Cu₂AgAl (space group Pmmn, #59)
functional: r²SCAN
energy above hull (E_hull): 96 meV/atom
atomisation energy per atom: 3.64 eV atom⁻¹
DOS at the Fermi level: 0.31 per eV per atom
bare electronic specific heat coefficient γ: 2.92 mJ/(mol K²)
mass per unit volume: 8.00 g/cm3

Rb₅RuO₄ (space group P4/nmm, #129)
functional: r2SCAN+rVV10
energy above hull (E_hull): 54 meV/atom
atomisation energy per atom: 3.45 eV atom⁻¹
DOS at the Fermi level: 0.57 per eV per atom
bare electronic specific heat coefficient γ: 13.4 mJ/(mol K²)
mass per unit volume: 2.91 g/cm3

Ba2Eu2Bi2O (space group I4/mmm)
functional: r2SCAN+rVV10
energy above hull (E_hull): 0.0 meV/atom
atomisation energy per atom: 4.24 eV atom⁻¹
DOS at the Fermi level: 0.07 per eV per atom
bare electronic specific heat coefficient γ: 1.12 mJ/(mol K²)
mass per unit volume: 7.38 g/cm3
formation energy E_f calculated with spin–orbit coupling (SOC): -1.775 eV atom⁻¹

BaAg₂Bi₂O₆ (space group C2/m, #12)
functional: r²SCAN
energy above hull (E_hull): 156 meV/atom
atomisation energy per atom: 3.77 eV atom⁻¹
DOS at the Fermi level: 0.04 per eV per atom
bare electronic specific heat coefficient γ: 1.1 mJ/(mol K²)
mass per unit volume: 6.48 g/cm3
formation energy E_f calculated with spin–orbit coupling (SOC): -1.014 eV atom⁻¹

Y₂ScSb₂ (space group P4/mbm, #127)
functional: r2SCAN+rVV10
energy above hull (E_hull): 80 meV/atom
atomisation energy per atom: 4.80 eV atom⁻¹
DOS at the Fermi level: 0.55 per eV per atom
bare electronic specific heat coefficient γ: 6.45 mJ/(mol K²)
mass per unit volume: 5.85 g/cm3
formation energy E_f calculated with spin–orbit coupling (SOC): -1.100 eV atom⁻¹

CaPdGa (space group Pnma, #62)
functional: r²SCAN
energy above hull (E_hull): 0.0 meV/atom
atomisation energy per atom: 3.78 eV atom⁻¹
DOS at the Fermi level: 0.57 per eV per atom
bare electronic specific heat coefficient γ: 3.99 mJ/(mol K²)
mass per unit volume: 5.96 g/cm3

MgIr (space group Cmmm)
functional: r²SCAN
energy above hull (E_hull): 92 meV/atom
atomisation energy per atom: 4.73 eV atom⁻¹
DOS at the Fermi level: 0.28 per eV per atom
bare electronic specific heat coefficient γ: 1.30 mJ/(mol K²)
mass per unit volume: 11.92 g/cm3
formation energy E_f calculated with spin–orbit coupling (SOC): -0.293 eV atom⁻¹

BaLaPd₂In₄ (space group Amm2, #38)
functional: r²SCAN
energy above hull (E_hull): 46 meV/atom
atomisation energy per atom: 3.67 eV atom⁻¹
DOS at the Fermi level: 0.55 per eV per atom
bare electronic specific heat coefficient γ: 10.40 mJ/(mol K²)
mass per unit volume: 7.79 g/cm3

CaLaBiFeO₆ (space group Pc, #7)
functional: r2SCAN+U
energy above hull (E_hull): 85 meV/atom
DOS at the Fermi level: 0.07 per eV per atom
bare electronic specific heat coefficient γ: 1.5 mJ/(mol K²)
mass per unit volume: 6.69 g/cm3
formation energy E_f calculated with spin–orbit coupling (SOC): -2.344 eV atom⁻¹

LiCePa₂Se₄ (space group P2/m, #10)
functional: r²SCAN
energy above hull (E_hull): 28 meV/atom
atomisation energy per atom: 5.17 eV atom⁻¹
DOS at the Fermi level: 0.53 per eV per atom
bare electronic specific heat coefficient γ: 10.00 mJ/(mol K²)
mass per unit volume: 7.75 g/cm3
formation energy E_f calculated with spin–orbit coupling (SOC): -1.606 eV atom⁻¹

TiPd₃ (space group P6₃/mmc, #194)
functional: r²SCAN
energy above hull (E_hull): 14 meV/atom
atomisation energy per atom: 4.89 eV atom⁻¹
DOS at the Fermi level: 0.46 per eV per atom
bare electronic specific heat coefficient γ: 4.36 mJ/(mol K²)
mass per unit volume: 10.32 g/cm3

Pd₆AlSb (space group P4/mmm, #123)
functional: r²SCAN
energy above hull (E_hull): 24 meV/atom
atomisation energy per atom: 4.36 eV atom⁻¹
DOS at the Fermi level: 0.22 per eV per atom
bare electronic specific heat coefficient γ: 4.16 mJ/(mol K²)
mass per unit volume: 10.65 g/cm3
formation energy E_f calculated with spin–orbit coupling (SOC): -0.510 eV atom⁻¹